Task: estimate the PBEsol result for GeSiC$_2$ in P-4m2, No. 115 (at 5 GPa).
Answer: volume 10.8 Å³ per atom

Q: What does r2SCAN+rVV10 give for K$_2$NaVS$_4$ in Pmn2$_1$, No. 31?
A: The electron mass (along c) is 1.4 m_e, the electron mass (along a) is 2.1 m_e and the electron mass (along b) is 2.8 m_e.

Task: estimate the r2SCAN result for Au2Zn5 in C2/c.
Answer: elastic constant (C11) 128 GPa, elastic constant (C12) 87.8 GPa, elastic constant (C13) 89.4 GPa, elastic constant (C22) 140 GPa, elastic constant (C23) 103 GPa and elastic constant (C33) 117 GPa

Q: What does r2SCAN give for Cs$_2$RbRuO$_4$ in C2, No. 5?
A: The field gradient Vzz (Rb) is 7.42 ×10²¹ V/m², the field gradient's asymmetry (Rb) is 0.96, the quadrupole coupling size (Rb) is 23.9 MHz, the highest NQR line (Rb) is 13.7 MHz, the field gradient Vzz (Ru) is 1.11 ×10²¹ V/m² and the field gradient's asymmetry (Ru) is 0.07.

Q: What does PET-OMat-S (machine-learned potential) give for Mg$_6$Te$_5$S in P31m, No. 157?
A: The mean lattice thermal conductivity at 300 K is 6.185 W/(m K), the lattice thermal conductivity across the c axis at 300 K is 5.970 W/(m K), the lattice thermal conductivity along the c axis at 300 K is 6.615 W/(m K) and the mean lattice thermal conductivity at 300 K with a single isotope of each element is 6.384 W/(m K).

Task: estimate the r2SCAN result for Y2RuIr in P4/mmm.
Answer: colour CIELAB (L*) 72, colour CIELAB (a*) 1, colour CIELAB (b*) 8 and colour CIELAB (C*) 8

Q: What does r2SCAN+rVV10 give for SrH$_4$P$_2$O$_6$ in P-1, No. 2?
A: The elastic constant (C24) is 9.4 GPa, the elastic constant (C25) is -2.6 GPa, the elastic constant (C26) is -4.9 GPa, the elastic constant (C34) is 12.5 GPa, the elastic constant (C35) is 0.0 GPa and the elastic constant (C36) is 1.2 GPa.

Q: What does N12 give for Sr$_2$GaNbO$_6$(1 0 0) surface in I4/m, No. 87 (11.1 Å film) (remark: doubtful: it includes the strain energy of another functional's geometry)?
A: The surface energy is 1.11 J/m².

Task: estimate the HSE06 result for NaMn3Cl8 in C2/m.
Answer: calculated least direct gap 1.03 eV

Task: estimate the HSE06 result for iron incorporated on the silicon site (FeSi) in glassy La$_{18.18}$Si$_{18.18}$O$_{63.64}$ (mean over sites) (remark: this method failed its lab check; a learned potential made the glass; only 3 of 6 sites gave a value).
Answer: effective correlation energy U (charge 0) 0.86 eV

Task: estimate the r2SCAN result for ScZr$_2$Fe in Imm2, No. 44.
Answer: net magnetic moment 0.00 μB per atom

Q: What does PET-OMat-S+D3(BJ) (machine-learned potential) give for ZrSiS in P4/nmm (-3% biaxial strain in the (110) plane)?
A: The lowest optical phonon at the zone centre (negative if imaginary) is 137.8 cm⁻¹.